r2SCAN+U predicts that SrMnO₃ in P6₃mc, hexagonal has an energy above hull of 49 meV/atom and a density of 5.02 g/cm³.

r²SCAN gives BaCl₂·2H₂O in P2₁/c, monoclinic a gap slope with pressure of 131 meV/GPa, a calculated gap slope with log volume of -4.11 eV, a calculated least direct gap slope with log volume of -4.11 eV and a hydrostatic bulk modulus of 31.3 GPa.

r²SCAN gives Ba2Pt4CuSn3 in P-4m2 a density of 10.5 g/cm³.

r²SCAN predicts that a neutral vacant Mn site in MnCo₄Al₅ in P4/mmm, tetragonal has a change of the net moment by a vacancy of 1.77 μB.

r2SCAN+rVV10 predicts that Ba₃Al₂S₆ in C2/c, monoclinic has a vibrational free energy (50 K) of 37 meV/atom, a vibrational free energy (100 K) of 33 meV/atom, a vibrational free energy (200 K) of 14 meV/atom, a vibrational free energy (298 K) of -15 meV/atom, a vibrational free energy (600 K) of -144 meV/atom and a vibrational free energy (1000 K) of -375 meV/atom.

r²SCAN predicts that the (0001) surface of Nb3AlC2 in P63/mmc (ending in Nb over C and, on the other side, ending in Al over Nb) has a mean surface energy of 2.45 J/m² and a mean tensile surface stress averaged over directions of 1.1 N/m.

r²SCAN predicts that La4InSnN in Cmcm has a volume of 30.6 Å³ per atom.

r2SCAN+rVV10 gives NaGaBr₃ in P2₁/m, monoclinic a distance to the next valence band of 0.00 eV.

r2SCAN+rVV10 predicts that Sc₂CoSnGe in C2/m, monoclinic (remark: doubtful: it includes the strain energy of another functional's geometry) has an energy of formation of -0.66 eV per atom.

r2SCAN + spin-orbit coupling predicts that holes in AgZnInTe₃ in Cm, monoclinic (remark: The undoped crystal's own electrons and holes change the coefficient by 10 μV/K or more up to 10¹⁸ per cm³ at 600 K and up to 10¹⁹ at 900 K, and the second set's often at heavier doping and lower temperature too. Those values hang on the gap, and on giving electrons and holes the same relaxation time. r2SCAN usually makes a gap too narrow. HSE06 gives these bands a gap of 0.87 eV) has a highest power factor over relaxation time (300 K) of 6.8 ×10¹⁰ W/(m K² s), a highest power factor over relaxation time (600 K) of 18 ×10¹⁰ W/(m K² s) and a highest power factor over relaxation time (900 K) of 29 ×10¹⁰ W/(m K² s).

BEEF-vdW gives perovskite SmScO₃ an isotropic shear modulus of 81.7 GPa, an isotropic Young's modulus of 209 GPa, an isotropic Poisson's ratio of 0.278, an elastic constant C11 of 285 GPa, an elastic constant C12 of 107 GPa and an elastic constant C13 of 113 GPa.

r2SCAN+rVV10 gives C₅H₈N₆O in P1̄, triclinic an electron mass (at 5° from [11−1]) of 2.3 m_e, an electron mass (at 27° from a) of 3.9 m_e and an electron mass (at 13° from [011]) of 4.2 m_e.

HSE06+D3(BJ) predicts that TiZrPtS₆ in P3m1, trigonal (under an applied pressure of 3 GPa) has a calculated band gap of 0.49 eV.

r²SCAN gives Ag₂PtF₈ in C2/m, monoclinic a hole mass (along c) of 3.1 m_e, a hole mass (along b) of 6.5 m_e and a hole mass (normal to the bc plane) of 31 m_e.

vdW-DF-cx predicts that In₂B₂P₃As in P3m1, trigonal has an energy of formation of 0.06 eV per atom.

PBEsol gives Ti₄Co₃IrP₄ in P4̄3m, cubic an energy of formation of -1.03 eV per atom.

r²SCAN gives Cs2LiGa3F12 in R-3m a distance to the next valence band of 0.00 eV.

revPBE+D3 predicts that Hf₂InC MAX phase in P6₃/mmc, hexagonal has an energy of formation of -0.76 eV per atom.

r²SCAN gives K₇CaY₂B₁₅O₃₀ in R32, rhombohedral a hydrostatic bulk modulus of 42.4 GPa.

r2SCAN+rVV10 predicts that C₄H₁₁GaN₂S₂ in P2₁/c, monoclinic has a hole mass (along a) of 2.0 m_e, a hole mass (along b) of 32 m_e and a hole mass (normal to the ab plane) of 40 m_e.

r²SCAN gives CaIr₂GaAs in P4/nmm, tetragonal a mean Bader basin volume (Ca) of 12.8 Å³, a mean Bader basin volume (Ir) of 22.7 Å³, a mean Bader basin volume (Ga) of 13.8 Å³ and a mean Bader basin volume (As) of 16.8 Å³.

r2SCAN+rVV10 gives W₂MoSe₄S₂ in P3m1, trigonal a field gradient Vzz (Mo) of -6.31 ×10²¹ V/m², a field gradient's asymmetry (Mo) of 0.00, a quadrupole coupling size (Mo) of 3.36 MHz and a highest NQR line (Mo) of 1.01 MHz.

vdW-DF3-opt2 predicts that GaBP₂ in R3m, rhombohedral has a lowest optical phonon at the zone centre (negative if imaginary) of 68.67 cm⁻¹.

Boltzmann equation in r2SCAN gives PmCu₂BS₄ in Ama2, orthorhombic a share of the lattice thermal conductivity that is tunnelling between modes at 300 K by the Boltzmann equation in r2SCAN of 32.10 %, a ratio of the best direction's lattice thermal conductivity to the worst's at 300 K by the Boltzmann equation in r2SCAN of 1.10, a lattice thermal conductivity in its worst direction at 300 K by the Boltzmann equation in r2SCAN of 0.89 W/(m K), a mean width of the phonons, as a share of their frequency, in r2SCAN at 300 K of 7.1 % and a mean lattice thermal conductivity in r2SCAN at 300 K of 0.93 W/(m K).

r²SCAN gives NiAs-type MnAs a strongest Raman line of 155 cm-1.

r2SCAN + spin-orbit coupling predicts that conduction-band electrons in RbLiS in P4/nmm, tetragonal has a Seebeck coefficient at 600 K (doping 1e+18 per cm³) of -452 μV/K, a Seebeck coefficient at 600 K (doping 1e+19 per cm³) of -259 μV/K and a Seebeck coefficient at 600 K (doping 1e+20 per cm³) of -98 μV/K.

SevenNet-l3i5 (machine-learned potential) predicts that Al3Sc2Au2Zn in P-4m2 has a shear modulus (Hill average) of 19.30 GPa, a Young's modulus (Hill average) of 54.37 GPa, an elastic constant C11 of 127.6 GPa, an elastic constant C12 of 88.89 GPa, an elastic constant C13 of 85.09 GPa and an elastic constant C33 of 120.6 GPa.

MS1 predicts that AuSbO₂ in R3̄m, rhombohedral has a volume of 17.4 Å³ per atom.

PBEsol predicts that Mg₄Pb in P3̄m1, trigonal has a volume of 24.1 Å³ per atom.

r²SCAN predicts that SrNi₂Cu₃ in Cmcm, orthorhombic has a volume of 15.7 Å³ per atom.

r²SCAN predicts that YBeZrN₃ in Cmcm, orthorhombic (non-spin-polarized) has a density of 5.48 g/cm³ and a cohesive energy of 6.31 eV/atom.

HSE06+D3 predicts that AsSCl in P21/m has a calculated band gap of 1.93 eV.